Simulation summary

Formula  Space group  System  Method  Result
Si0.21875Ge0.78125/Si on Ge(001)  -  -  HSE06+SOC  ΔE$_{c}$ (Si relative to Si$_{0.21875}$Ge$_{0.78125}$) -0.735 eV; ΔE$_{v}$ (Si$_{0.21875}$Ge$_{0.78125}$ relative to Si) 0.390 eV; computed E$_{g}$(Si$_{0.21875}$Ge$_{0.78125}$) 0.813 eV; computed E$_{g}$(Si) 0.469 eV
rhombohedral CaIn$_{2}$P$_{2}$  R$\bar{3}$m  H interstitial (H$_\text{i}$)  r2SCAN, against HSE06's band edges  donor ionisation energy (E$_{C}$ − E$_{D}$) 0.66 eV; acceptor ionization energy ΔE$_{A}$ from the valence band edge 0.42 eV; ionisation energy of the defect's deepest level with respect to the closer band edge 0.42 eV; formation energy of H_i⁺ at the VBM 1.43 eV